When YTi₆Rh₃ [Pmma] is calculated with r2SCAN meta-GGA, the E_f is -0.58 eV/atom.